DFT results

compound & space group & system & method & remark & result \\
\hline
Cs$_{3}$Tb$_{2}$DyS$_{6}$ & C2/m & antisite Tb on the Cs sublattice, at (x, y, z) = (0, 0.33, 0), Wyckoff 4g & r²SCAN+rVV10 with HSE06 band edges & further charges may be stable; 4f levels left out & (2+/+) double donor level above the valence band 2.37 eV; (2+/+) double donor level below the conduction band 0.63 eV \\
dibarium magnesium disilicate & P-42$_{1}$m & - & diffusion Monte Carlo on cohesion (with LDA's fixed nodes, against r²SCAN) & - & DMC correction to the cohesive energy -0.03 eV/atom \\
ZnGa$_{7}$Al$_{7}$PbAs$_{16}$ & C2 & - & HSE06 & - & E$_{form}$ -0.47 eV/atom \\
Co$_{4}$Pd$_{4}$PtRu$_{4}$ & I4/m & - & BEEF-vdW & - & density of states N(E) averaged over approximately E$_{F}$ ± 0.4 eV 1.295 states/eV per atom; spin polarization near the Fermi level -27.99 %; max. atomic spin moment m$_{s}$ 1.617 μ_B \\